{"compound": "InMgNiPt", "space_group": "P4/mmm", "method": "PBEsol+DMFT", "electronic heat capacity coefficient γ [mJ/(mol K²)]": 4.100}
{"compound": "PtCuAl", "system": "(110) film, about 8 Å thick, with Co for the outermost Cu", "method": "PBEsol+DMFT", "electronic heat capacity coefficient γ [mJ/(mol K²)]": 10.476}
{"compound": "Nb₃Te₂", "space_group": "I4/mmm", "system": "biaxial ε_∥ = -2%, (001) plane", "method": "PBEsol+DMFT", "electronic heat capacity coefficient γ [mJ/(mol K²)]": 5.485}
{"compound": "Al₂Ni₃PdTi₂", "space_group": "P3m1", "method": "PBEsol+DMFT", "electronic heat capacity coefficient γ [mJ/(mol K²)]": 17.656}